Computed values

r²SCAN predicts that BCRe₃ [P6₃mc] has a density of 17.35 g/cm³, an energy above competing phases of 34 meV/atom, a cohesive energy of 7.45 eV/atom and a states at Fermi level of 0.29 per eV per atom. PBE gives RbF [F-43m] a density of 2.792 g/cm³, a mean distance to the nearest neighbour of 2.722 Å, a lattice constant a of 6.287 Å and a shortest distance from Rb to another atom of 2.722 Å. As measured, RbF (NaCl structure, Fm-3m) has a density of 3.844 g/cm³ (298 K, X-ray density, X-ray diffraction). r2SCAN+rVV10 gives Cu₂HgSiTe₄ [Pmm2] a density of 6.48 g/cm³, a cohesive energy of 3.06 eV/atom and a states at Fermi level of 0.137 per eV per atom. Experimentally, Cu2HgSiTe4 (stannite, I-42m) has a density of 6.551 g/cm³ (300 K, X-ray). r²SCAN gives rubidium cobalt iron sulfide (Rb₂CoFeS₄) [C2] a density of 3.21 g/cm³, an energy above competing phases of 10 meV/atom, a cohesive energy of 3.78 eV/atom and a states at Fermi level of 0.16 per eV per atom.